{"formula": "Sr3CoC3PN2", "sg": "Pm", "xc": "r²SCAN", "remark": "doubtful: the cell and its end members may not have kept one structure", "mixing energy relative to Sr3CoC3N3 and Sr3CoC3P3 in the P63/m structure [meV per atom]": 12.17}